Calculated properties

| crystal | space group | system | functional | remark | result |
|---|---|---|---|---|---|
| triclinic In₂O₅P | P-1, #2 | 600 K | r²SCAN | - | phonon frequency below which 50% of the heat is carried for a grain size of 100 nm 60 1/cm; phonon frequency below which 90% of the heat is carried for a grain size of 100 nm 357 1/cm |
| Sn2Cl3F | C2/m | - | r2SCAN+rVV10 | - | m*_DOS,h 5.0 m_e; Nv at 300 K 2.8e+20 per cm³; VB1–VB2 splitting 0.02 eV |
| orthorhombic CdSiN₂ | Pna2₁, #33 | (100)-oriented surface | r²SCAN | - | surface ionization potential 5.21 eV |
| monoclinic MgN₂Cl₂ | C2/m, #12 | - | HSE06 | - | theoretical minimum vertical gap between the valence and conduction bands 7.31 eV; theoretical band gap including spin-orbit coupling 7.27 eV |
| Ba2Ir5B4 | Fmmm | - | r²SCAN | - | C_abs/V of a small sphere in water (400–700 nm) 15 μm²/μm³; C_abs/V of a small sphere in water (700–1350 nm) 4.6 μm²/μm³ |
| SrCa3Hf4O12 | Pm | N on O's site, site 2c at 0.69 0.31 0.66 | r2SCAN with HSE06 band edges | further charges may be stable | (0/-) CTL above the VBM 2.26 eV; (0/-) CTL below the CBM 3.81 eV |
| AgCu2PdCl8 | P2/m | - | r2SCAN+U+rVV10 | - | magnetization M 0.00 μ_B/atom |
| tetragonal InMg₂SrGe | I4mm, #107 | neutral Sr-site vacancy, supercell size: 25 atoms | WC | - | electronic DOS in a window of about ±0.4 eV centered on the Fermi energy 0.274 states/eV per atom |